First-principles data

Task: estimate the DFT (r2SCAN) result for Sc$_{4}$AuC$_{2}$As [P-6m2].
Answer: interband ε2 (3 eV) 9.7 and interband ε2 (5 eV) 7.3